DFT results

According to r2SCAN, LaAlO₃ in Imma has a percent change of axes for 1 percent of volume (a) of 0.33, a percent change of axes for 1 percent of volume (b) of 0.33 and a percent change of axes for 1 percent of volume (c) of 0.34.

According to r2SCAN, Ba₄Ti₃O₁₀ in Fmm2 has a percent change of axes for 1 percent of volume (a) of 0.38, a percent change of axes for 1 percent of volume (b) of 0.17 and a percent change of axes for 1 percent of volume (c) of 0.45.

At the r2SCAN level, Cu2ZnSnSe4 in I-42m shows a percent change of axes for 1 percent of volume (a) of 0.34 and a percent change of axes for 1 percent of volume (c) of 0.33.

At the r²SCAN+rVV10 level, α-MoO₃ in Pnma shows a percent change of axes for 1 percent of volume (a) of 0.89, a percent change of axes for 1 percent of volume (b) of 0.00 and a percent change of axes for 1 percent of volume (c) of 0.12.

At the r²SCAN+rVV10 level, SnPO₃F in P2₁/c shows a percent change of axes for 1 percent of volume (a) of 0.14, a percent change of axes for 1 percent of volume (b) of 0.39 and a percent change of axes for 1 percent of volume (c) of 0.51.

At the r2SCAN level, CuAl in C2/m shows a percent change of axes for 1 percent of volume (a) of 0.35, a percent change of axes for 1 percent of volume (b) of 0.33 and a percent change of axes for 1 percent of volume (c) of 0.31.

According to r2SCAN, InAl₃N₄ in Cm has a percent change of axes for 1 percent of volume (a) of 0.34, a percent change of axes for 1 percent of volume (b) of 0.34 and a percent change of axes for 1 percent of volume (c) of 0.33.

At the r²SCAN+rVV10 level, Cs3FeS3 in Cmce shows a percent change of axes for 1 percent of volume (a) of 0.33, a percent change of axes for 1 percent of volume (b) of 0.45 and a percent change of axes for 1 percent of volume (c) of 0.22.

At the r2SCAN level, wurtz-kesterite Li₂ZnSnS₄ shows a percent change of axes for 1 percent of volume (a) of 0.30, a percent change of axes for 1 percent of volume (b) of 0.29 and a percent change of axes for 1 percent of volume (c) of 0.37.